Computed values

cubic BaTaO3 [Pm-3m]; PBEsol; volume of the conventional unit cell: 67.45 Å³; number of atoms in the cell: 5
monoclinic CaGeSi [P2/m]; r2SCAN; unit-cell volume (6 atoms): 138.7 Å³
rhombohedral Al2O3 [R3m]; PBEsol; cell volume (hexagonal axes, Z = 3): 136.8 Å³
hexagonal HfMoN2 [P-6m2]; MACE-MPA-0 (machine-learned potential); cell volume (Z = 1): 49.72 Å³